DFT results

r²SCAN+rVV10 run on Cs2Sn(NH2)6 (P-3) finished: bulk-to-shear modulus ratio = 1.70, longitudinal sound velocity = 3.01 km s⁻¹, transverse elastic wave velocity v_t = 1.73 km s⁻¹, mean sound velocity v_m = 1.92 km s⁻¹, Θ_D = 258 K, lower limit of lattice thermal conductivity = 0.74 W/(m K)